formula & space group & theory & conventional cell volume [Å³] & number of formula units Z \\
\hline
lithium vanadium oxide (Li$_4$VO$_4$) & Cmcm, no. 63 & PBE+U & 363.2 & 4 \\